DFT-r2SCAN gives CaIr4Si3 in P4/mmm, No. 123 a phonon-limited resistivity at 300 K along the best direction in r2SCAN of 11.04 μΩ cm.
optPBE-vdW gives CrB-type YSi (uniaxial strain ε = -3% along [010]) (remark: without LO-TO splitting) a highest zone-center phonon frequency of 345 cm-1.
r2SCAN with spin–orbit coupling predicts that beta-Ca(BH4)2 in P42/m, No. 84 has a r2SCAN gap with the coupling of 5.68 eV.
r2SCAN with HSE06 band edges predicts that a strontium vacancy (V_Sr) in Sr6Sc2Al4O15 in C2, No. 5 (Wyckoff 4c, x = 0.16, y = 0.55, z = 0.97) has a zero phonon line (electron capture at charge 0) of 4.47 eV, a relaxation energy (electron capture at charge 0) of 4.16 eV, a mean phonon energy (electron capture at charge 0) of 71 meV, a lower bound on the Huang Rhys factor (electron capture at charge 0) of 58.4 and a classical barrier to nonradiative capture (electron capture at charge 0) of 0.01 eV.
DFT-r2SCAN predicts that antiperovskite Li3OBr has an energy above hull of 40 meV/atom, a cohesive energy of 3.63 eV/atom and a density of 3.14 g/cm³.
r2SCAN+rVV10 predicts that amorphous Si50Li25Sr25 oxide (remark: a learned potential made the glass) has a density of 3.106 g/cm³, a Young's modulus of 67.734 GPa, a mean coordination of the cations of 4.729, a mean bond length of 2.060 Å and a formation energy of -3.009 eV/atom.
DFT-r2SCAN gives Ba3PtAu2P3 in R32, No. 155 a formation energy of -1.10 eV/atom.
DFT-r2SCAN gives MoCrPt6 in P4/mmm, No. 123 a states at the Fermi level of 0.71 per eV per atom.
DFT-r2SCAN predicts that CoFeS4 in P2/m, No. 10 has an interband ε2 (3 eV) of 15 and an interband ε2 (5 eV) of 8.2.
HISS predicts that MnFe5 in F-43m, No. 216 (5 GPa) (remark: doubtful: the run may have ended in a false, metastable or unconverged electronic or spin state) has a lowest optical phonon at the zone centre (negative if imaginary) of -371.7 cm⁻¹.
DFT-r2SCAN predicts that Sr2BN2F in Pnma has a band edge's slope at 300 K (valence edge at a fixed lattice) of 0.42 meV/K, a band edge's zero point shift (valence edge at a fixed lattice) of 200 meV and a band edge's shift at 300 K (valence edge at a fixed lattice) of 273 meV.
DFT-r2SCAN gives L11 NiCu in R-3m an interband ε2 (3 eV) of 10 and an interband ε2 (5 eV) of 4.8.
HLE17 gives PtSi3C3Sn in Pm, No. 6 a density of states within about 0.2 eV of the Fermi level of 0.182 states/eV per atom.
r2SCAN+rVV10 predicts that Y5CoTe2 in Pnma, No. 62 has a nearest neighbours (Y–Co) of 2.72 Å and a nearest neighbours (Y–Te) of 3.11 Å.
r2SCAN shifted to the HSE06 gap predicts that Ce2AsON in P3m1, No. 156 has a refractive index at long wavelengths of 3.78, an electronic permittivity of 14.3, a refractive index at 589 nm of 3.72, a birefringence at long wavelengths of 0.271, a birefringence at 589 nm of 0.138 and an onset of direct absorption at 1 per μm of 1.15 eV.
r2SCAN+rVV10 gives SrAl2Sb2 in R-3m, No. 166 a bulk over shear modulus of 1.60, a longitudinal sound speed of 4.57 km/s, a transverse sound speed of 2.67 km/s, a mean sound speed of 2.96 km/s, a Debye temperature of 284 K and a minimum lattice thermal conductivity of 0.57 W/(m K).
DFT-r2SCAN predicts that RbKRhF6 in P3m1, No. 156 has an energy above hull of 4 meV/atom, a cohesive energy of 3.82 eV/atom and a density of 4.11 g/cm³.
r2SCAN+rVV10 gives non-crystalline Se62As17Ge11Si10 (remark: a learned potential made the glass; this method failed its lab check; its conductivities tend to be low) a Allen-Feldman thermal conductivity (600 K) of 0.141 W/(m K).
r2SCAN+rVV10 with HSE06 band edges gives a P-3m1 calcium magnesium nitride (0001)/R-3 CaSnF6(11-20) heterostructure, lattice match 2 a valence offset (film less substrate) of 7.25 eV and a conduction offset (film less substrate) of 2.58 eV.
optB86b-vdW predicts that CsBa2O6I in R3, No. 146 has a calculated band gap of 2.42 eV.
DFT-r2SCAN gives V3Fe2N in P4132, No. 213 a site moments (Fe) of 2.52 μB.
DFT-HSE06 predicts that ScV2B6 in P6/mmm (P6/mmm order with 42% unlike pairs) (remark: doubtful: it includes the strain energy of another functional's geometry) has an energy relative to the P6/mmm order with 50% unlike pairs of -18.75 meV/atom.
DFT-r2SCAN predicts that Ca2PdAu3 in Pmm2 has a states at the Fermi level per eV per atom of its element (Ca 3d) of 0.24, a states at the Fermi level per eV per atom of its element (Pd 4d) of 0.21 and a states at the Fermi level per eV per atom of its element (Au 5d) of 0.054.
r2SCAN+U+rVV10 gives C4H8O8V in Aea2, No. 41 a field gradient Vzz (V) of 0.47 ×10²¹ V/m², a field gradient's asymmetry (V) of 0.63, a quadrupole coupling size (V) of 0.591 MHz and a highest NQR line (V) of 0.121 MHz.